- Ge5SSe4 (No. 87): PET-OMat-S (machine-learned potential) (remark: without LO-TO splitting) highest phonon wavenumber at q = 0 (without LO–TO splitting) 160 cm-1